First-principles data

orthorhombic CaNi5Ge2 in Immm / r2SCAN / shear modulus: 62.1 GPa / Young's modulus: 161 GPa / Poisson ratio: 0.30 / density: 7.16 g/cm³ / hydrostatic bulk modulus: 132 GPa / universal anisotropy index: 0.57